Computed values

Ga2GeO5 in Imm2 was studied in DD-r2SCANH with spin-orbit coupling, where its difference between the lowest direct and fundamental band gaps (E$_{dir}$ − E$_{g}$) in DD-r2SCANH equals 0.00 eV.

ilmenite-type PbCaO$_{3}$ in R$\bar{3}$, rhombohedral was studied in DD-r2SCANH with spin-orbit coupling, where its difference between the lowest direct and fundamental band gaps (E$_{dir}$ − E$_{g}$) in DD-r2SCANH equals 0.24 eV.